Computed values

DFT (r2SCAN) gives Cl2 F4 K2 Se1 (space group I4/mmm, No. 139) an electron density of states mass of 5.5 m_e, an effective density of conduction states at 300 K of 3.3e+20 per cm³, a distance to the next conduction band of 1.64 eV, a hole mass of 2.6 m_e, a hole density of states mass of 4.4 m_e and an effective density of valence states at 300 K of 2.3e+20 per cm³.